Calculated properties

Crystal	Symmetry	Case	Method	Remark	Result	experiment
Sr2B5O9(OH)·H2O	#1	vacancy on the O sublattice, site 1a at 0.44 0.85 0.92	HSE06	further charges may be stable	transition level above valence band (+2/0) 3.88 eV; transition level below conduction band (+2/0) 3.07 eV	-
(11-1)-oriented MgH4C4O6 surface	#15	MgH termination above 2 O	r2SCAN	-	filled surface states above valence top 0.45 eV; tensile surface stress averaged over directions -0.2 N/m	-
Ca2(CN2)F2	#164	at 600 K	r2SCAN	-	lattice thermal conductivity (a) 3.7 W/(m K); lattice thermal conductivity (b) 3.7 W/(m K); lattice thermal conductivity (c) 2.4 W/(m K)	-
Ba4NiSbO8	#65	-	r²SCAN+U and HSE06	-	electronic permittivity 4.62; ionic permittivity 10.2; refractive index 2.15; birefringence 0.265; reflectance below the gap 0.133; electronic polarisability 28.5 Å³ per formula unit	-
LaY2NpO8 (lanthanum yttrium neptunium oxide)	#10	-	r2SCAN	-	mean Bader basin volume (La) 17.1 Å³; mean Bader basin volume (Y) 12.3 Å³; mean Bader basin volume (Np) 13.1 Å³; mean Bader basin volume (O) 13.0 Å³	-
Hf2TaInC2 (hafnium tantalum indium carbide)	#194	-	r2SCAN	metallic, and in good metals electrons carry most of the heat	electronic thermal conductivity by Wiedemann Franz at 300 K 42 W/(m K); bulk over shear modulus 1.43; longitudinal sound speed 5.22 km/s; transverse sound speed 3.14 km/s; mean sound speed 3.47 km/s; Debye temperature 417 K; minimum lattice thermal conductivity 1.0 W/(m K)	-
H-phase Ti2CS	-	-	r2SCAN	-	colour CIELAB (L*) 73; colour CIELAB (a*) 2; colour CIELAB (b*) 12; colour CIELAB (C*) 12	-
β-oxovanadium(IV) sulfate	#62	-	HSE06	-	calculated least direct gap 3.45 eV	-
MgNiCo5O12 (magnesium nickel cobalt oxide)	#1	-	r²SCAN+U+rVV10	-	elastic constant (C11) 363 GPa; elastic constant (C12) 105 GPa; elastic constant (C13) 29.8 GPa; elastic constant (C22) 364 GPa; elastic constant (C23) 29.6 GPa; elastic constant (C33) 84.6 GPa	-
HfZrO4(001) (P21) [ferroelectric hafnia (100)] covered by ZrSi2(010) (Cmcm)	-	-	r²SCAN+rVV10	this method failed a lab check: work of separation	work of separation 2.73 J/m²	-
Sr-Cu-Ga compound Sr5Cu2Ga	#140	-	r2SCAN	-	site moments (Ga) -0.07 μB	-
Mn-Fe-Al compound MnFe3Al	#14	-	r2SCAN	-	plasma frequency 4.37 eV; rms Fermi velocity 4.07 ×10⁵ m/s; resistivity times mean free path 14.1 ×10⁻¹⁶ Ω m²; lowest plasma frequency 4.05 eV; highest plasma frequency 4.58 eV; resistivity times mean free path along best axis 13.5 ×10⁻¹⁶ Ω m²	-
Cr(NH3)4ICl2	#12	-	r²SCAN+U+rVV10	-	energy above hull 0.0 meV/atom; density 2.29 g/cm³; formation energy with spin-orbit coupling -0.659 eV/atom	-
PbGdAgTe3 (lead gadolinium silver telluride)	#11	-	r²SCAN+rVV10	-	volume 31.0 Å³/atom	-
Cr3V(PO4)6	#1	-	r²SCAN+U	-	Curie temperature 119 K; mean field temperature 179 K; Curie Weiss temperature 161 K; magnon bandwidth 115 meV; spin wave stiffness 218 meV Å²; exchange stiffness 1.0 pJ/m	-
ordered CuIn0.5Al0.5Se2	#121	Al-site Mg, in the growth that favours it most	r²SCAN with HSE06 band edges	-	formation energy with Fermi level at valence band top (charge 0) 0.82 eV; formation energy with Fermi level at valence band top (charge -1) 0.90 eV	-
LaYFe2Ge4	Pm	-	r2SCAN	-	states at the Fermi level per eV per atom of its element (La 5d) 0.39; states at the Fermi level per eV per atom of its element (La 4f) 0.080; states at the Fermi level per eV per atom of its element (Y 4d) 0.39; states at the Fermi level per eV per atom of its element (Fe 3d) 0.64; states at the Fermi level per eV per atom of its element (Ge 4s) 0.034; states at the Fermi level per eV per atom of its element (Ge 4p) 0.17	-
IrAs0.75P2.25	#204	random alloy	HSE06	-	calculated least direct gap 1.16 eV; calculated gap bowing 0.03 eV	-
Y4C2F	#74	-	HSE06	-	free path beyond which half of the heat is carried at 300 K by the Boltzmann equation in HSE06 13.3 nm; share of the heat-carrying phonons' scattering that is by four-phonon collisions at 300 K by the Boltzmann equation in HSE06 24.6 %	-
ordered Ba0.5Sr0.5ZnF4	#82	-	r2SCAN	-	gap slope with pressure 47.8 meV/GPa; calculated gap slope with log volume -2.93 eV; calculated least direct gap slope with log volume -2.93 eV; hydrostatic bulk modulus 61.2 GPa	-
Gd2Pd2O7	Fd-3m	-	r2SCAN	-	electron density of states mass 1.8 m_e; effective density of conduction states at 300 K 5.9e+19 per cm³; distance to the next conduction band of its spin 0.00 eV; hole mass 1.8 m_e; hole density of states mass 2.9 m_e; effective density of valence states at 300 K 1.2e+20 per cm³	-
aluminum(III) oxide (Al2O3)	#12	-	HSE06	-	calculated band gap 5.93 eV	Al2O3 (phase not stated): band gap = 9.1 eV (single crystal, from linear temperature dependence to 0 K, VUV reflectance)
potassium metaarsenate (KAsO3)	#19	-	HSE06	-	calculated band gap 5.40 eV	-
Zr6IrBiSb (zirconium iridium bismuth antimonide)	#190	-	r2SCAN	-	density 8.873 g/cm³; mean distance to the nearest neighbour 2.881 Å; lattice constant a 7.928 Å; lattice constant c 7.360 Å	-
CsPtS2	Cmcm	-	HSE06	-	calculated least direct gap 0.82 eV	-
C30H30N2O16Y2	#2	-	r²SCAN+rVV10	-	formation energy -0.66 eV/atom	-
Sr2Ir4InSb3 (strontium iridium indium antimonide)	#115	-	r2SCAN	-	interband ε2 (0.5 eV) 65; interband ε2 (0.75 eV) 48; interband ε2 (1 eV) 32; interband ε2 (1.25 eV) 24; interband ε2 (1.5 eV) 20; interband ε2 (2 eV) 13	-
Rh-Bi compound RhBi3	#204	-	r²SCAN+rVV10	-	absorption of a small sphere in water (400 to 700 nm) 12 μm²/μm³; absorption of a small sphere in water (700 to 1350 nm) 2.5 μm²/μm³	-
tetragonal sodium tetrahydridoborate	#137	-	vdW-DF-cx	-	volume 9.1 Å³/atom	-
V-Cr compound V4Cr	#166	-	r2SCAN	-	reflectance (450 nm) 54 %; reflectance (550 nm) 55 %; reflectance (633 nm) 54 %; reflectance (650 nm) 55 %	-
Ba-Pd-Ag compound Ba5Pd2Ag	#140	-	r2SCAN	-	shear modulus 8.1 GPa; Young's modulus 21.6 GPa; Poisson ratio 0.33; density 5.57 g/cm³; hydrostatic bulk modulus 21.2 GPa; universal anisotropy index 0.31	-
PtVO4 (platinum vanadium oxide)	#109	-	r²SCAN and HSE06	-	highest polar longitudinal frequency 771 cm-1	-